formula & theory & remark & result & experimental value \\
\hline
film of pentamolybdenum trisilicide on gallium nitride (10$\bar{1}$0) & r2SCAN with HSE06 band edges & this method failed its lab check & electron barrier 0.98 eV; hole barrier 2.17 eV & - \\
film of ZrCu$_5$ on zinc telluride (001) & r2SCAN with HSE06 band edges & this method failed its lab check & electron barrier 1.08 eV; hole barrier 0.88 eV & - \\
film of niobium diboride on zinc sulfide (110) & r2SCAN with HSE06 band edges & this method failed a lab check: a barrier's change between two contacts on one III–V crystal; this method failed a lab check: a barrier's change between two nitrides or other such compounds on Si or Ge & electron barrier 0.820 eV; hole barrier 2.54 eV & - \\
Hf2Si on Si(110), with segregated Al & r2SCAN with HSE06 band edges & this method failed its lab check & electron barrier 0.42 eV; hole barrier 0.70 eV & - \\
ML tungsten disulfide on a zinc(10$\bar{1}$0) electrode & r2SCAN+rVV10 with HSE06 band edges & this method failed a lab check: a barrier's change between two contacts, against spectra & electron barrier 0.688 eV; hole barrier 1.38 eV & - \\
face-centered cubic platinum(100)/cubic perovskite strontium manganite (100) contact & r2SCAN+rVV10 with HSE06 band edges & this method failed a lab check: a barrier's change between two metals on one substrate & electron barrier 0.381 eV; hole barrier 1.57 eV & - \\
A15 tungsten(111)/cubic cesium hexachlorostannate (111) contact & r2SCAN+rVV10 with HSE06 band edges & this method failed a lab check: a barrier's change between two metals on one substrate & electron barrier -0.08 eV; hole barrier 4.00 eV & - \\
face-centered cubic platinum(100)/tetragonal Ba$_2$ZrO$_4$(001) contact & r2SCAN+rVV10 with HSE06 band edges & this method failed a lab check: a barrier's change between two metals on one substrate & electron barrier 1.70 eV; hole barrier 2.91 eV & - \\
film of yttrium monosilicide on β-Ga$_2$O$_3$(100) & r2SCAN with HSE06 band edges & this method failed its lab check & electron barrier 0.14 eV; hole barrier 4.05 eV & - \\
Sn(100) on NaF(110) (rock salt structure) & r2SCAN+rVV10 with HSE06 band edges & - & electron barrier 3.62 eV & - \\
cubic FeNi$_3$(110)/cubic calcium oxide (100) contact, fit 2 & r2SCAN+rVV10 with HSE06 band edges & this method failed a lab check: a barrier's change between two metals on one substrate & electron barrier 1.76 eV; hole barrier 3.55 eV & - \\
fcc cobalt(110)/tetragonal NiSi$_3$P$_4$(100) contact & r2SCAN+rVV10 with HSE06 band edges & this method failed a lab check: a barrier's change between two metals on one substrate & electron barrier 0.64 eV; hole barrier 0.28 eV & - \\
palladium(001) on top of rock salt-type sodium fluoride (110) & r2SCAN+rVV10 with HSE06 band edges & - & electron barrier 3.87 eV & - \\
film of platinum on germanium(111) & r2SCAN with HSE06 band edges & - & electron barrier 0.66 eV; hole barrier -0.01 eV & Pt on Ge: Schottky barrier for electrons = 0.57 eV (single crystal, (100) face, n-type, sputtered Pt, ideality factor 1.08, I-V) \\
trigonal platinum diselenide (0001)/hexagonal silicon nitride (0001) contact & r2SCAN+rVV10 with HSE06 band edges & this method failed a lab check: a barrier's change between two metals on one substrate & electron barrier 5.05 eV; hole barrier 0.74 eV & - \\
cadmium(0001) on top of wurtzite-type beryllium oxide (10$\bar{1}$0) & r2SCAN+rVV10 with HSE06 band edges & - & electron barrier 4.85 eV & - \\
film of dinickel silicide on InGaAs$_2$(110) & r2SCAN with HSE06 band edges & this method failed a lab check: a barrier's change between two contacts on one III–V crystal; this method failed a lab check: a barrier's change between two nitrides or other such compounds on Si or Ge & electron barrier -0.0680 eV; hole barrier 0.587 eV & - \\
rhodium(001) on top of rock salt-type sodium chloride (001) & r2SCAN+rVV10 with HSE06 band edges & - & electron barrier 2.55 eV & - \\
NiGe on AlGaN2(10-10) & r2SCAN with HSE06 band edges & this method failed its lab check & electron barrier 1.79 eV; hole barrier 2.39 eV & - \\
PdSb on AlGaN2(000-1) & r2SCAN with HSE06 band edges & this method failed its lab check & electron barrier 2.01 eV; hole barrier 2.18 eV & - \\
WC on O-terminated diamond(110) & r2SCAN with HSE06 band edges & this method failed its lab check & electron barrier 3.02 eV; hole barrier 2.27 eV & - \\
tetragonal molybdenum disilicide (001)/orthorhombic calcium stannate (001) contact & r2SCAN+rVV10 with HSE06 band edges & this method failed a lab check: a barrier's change between two metals on one substrate & electron barrier 0.441 eV; hole barrier 3.77 eV & - \\
amorphous Ba0.9Al0.1O1.05 on 4H-SiC & r2SCAN with hybrid band edges & a learned potential made the glass; this method failed a lab check: barrier for electrons & electron barrier -0.175 eV & - \\
cubic ScPt(110)/trigonal silicon nitride (10$\bar{1}$0) contact & r2SCAN+rVV10 with HSE06 band edges & this method failed a lab check: a barrier's change between two metals on one substrate & electron barrier 3.97 eV; hole barrier 2.17 eV & - \\
film of LaGa$_2$ on gallium arsenide (100) & r2SCAN with HSE06 band edges & this method failed its lab check & electron barrier 0.36 eV; hole barrier 0.87 eV & - \\
monolayer PtS2 on NiAl(110) & r2SCAN+rVV10 with HSE06 band edges & the sheet didn't stay whole; this method failed a lab check: a barrier's change between two contacts, against spectra & electron barrier 1.265 eV; hole barrier 1.385 eV & - \\
body-centered cubic niobium(110)/cubic titanium cobalt antimonide (110) contact & r2SCAN+rVV10 with HSE06 band edges & this method failed a lab check: a barrier's change between two metals on one substrate & electron barrier 0.53 eV; hole barrier 0.87 eV & - \\
tetragonal tungsten disilicide (001)/monoclinic yttrium orthosilicate (10$\bar{1}$) contact & r2SCAN+rVV10 with HSE06 band edges & this method failed a lab check: a barrier's change between two metals on one substrate & electron barrier 2.46 eV; hole barrier 4.10 eV & - \\
P63/mmc AuSn(10-10) on P21/c As2S3(010) & r2SCAN+rVV10 with HSE06 band edges & this method failed a lab check: a barrier's change between two metals on one substrate & electron barrier 0.88 eV; hole barrier 1.83 eV & - \\
rhombohedral PdCoO$_2$(0001)/orthorhombic tin tungstate (100) contact, fit 2 & r2SCAN+rVV10 with HSE06 band edges & this method failed a lab check: a barrier's change between two metals on one substrate & electron barrier 0.354 eV; hole barrier 1.42 eV & - \\
film of antimony on boron arsenide (001) & r2SCAN with HSE06 band edges & this method failed a lab check: a barrier's change between two contacts on one III–V crystal; this method failed a lab check: a barrier's change between two nitrides or other such compounds on Si or Ge & electron barrier 1.63 eV; hole barrier 0.134 eV & - \\
hexagonal hafnium(10$\bar{1}$1)/monoclinic arsenic triselenide (010) contact & r2SCAN+rVV10 with HSE06 band edges & this method failed a lab check: a barrier's change between two metals on one substrate & electron barrier 1.22 eV; hole barrier 0.75 eV & - \\